Computed values

Task: estimate the Boltzmann equation in r2SCAN result for MnPt3O8 (R-3m) (temperature: 300) (remark: without scattering by spins).
Answer: mean lattice thermal conductivity in r2SCAN at 300 K 75.9 W/(m K), lattice thermal conductivity in its worst direction at 300 K by the Boltzmann equation in r2SCAN 56.87 W/(m K) and ratio of the best direction's lattice thermal conductivity to the worst's at 300 K by the Boltzmann equation in r2SCAN 1.50

Task: estimate the Boltzmann equation in r2SCAN result for SnKSb (P6$_{3}$mc, no. 186) (temperature: 300).
Answer: mean lattice thermal conductivity in r2SCAN at 300 K 2.24 W/(m K), lattice thermal conductivity in its worst direction at 300 K by the Boltzmann equation in r2SCAN 1.37 W/(m K), ratio of the best direction's lattice thermal conductivity to the worst's at 300 K by the Boltzmann equation in r2SCAN 1.95, mean width of the phonons, as a share of their frequency, at 300 K by the Boltzmann equation in r2SCAN 2.20 % and share of the lattice thermal conductivity that is tunnelling between modes at 300 K by the Boltzmann equation in r2SCAN 3.00 %